Computed values

Compound & Symmetry & System & Functional & Result \\
\hline
Ni$_{4}$YAs$_{2}$ & No. 136 & - & DFT (r2SCAN) & one-dimensional r.m.s. amplitude of vibration of yttrium atoms at 0 K 0.037 Å; one-dimensional r.m.s. amplitude of vibration of nickel atoms at 0 K 0.043 Å; one-dimensional r.m.s. amplitude of vibration of arsenic atoms at 0 K 0.037 Å \\
K3NaNp3Se8 & R-3m & - & r2SCAN+rVV10 & average Bader volume per K atom 22.1 Å^3; average Bader volume per Na atom 9.3 Å^3; average Bader volume per Np atom 20.6 Å^3; average Bader volume per Se atom 39.6 Å^3 \\
MgSb4Te7 & P-3m1 & at 300 K & r2SCAN+rVV10 & median free path ℓ of the phonons that carry heat 11 nm; median speed of heat-carrying phonons 1.3 km/s; median phonon scattering time for heat-carrying modes 8.2 ps \\
InMg$_{2}$BiO$_{6}$ & No. 146 & - & DFT (r2SCAN) & frequency of the strongest IR mode 452 cm-1; band strength A of the most intense IR absorption 2167 km/mol; total infrared intensity 6562 km/mol; highest polar longitudinal optical phonon frequency 647 cm-1 \\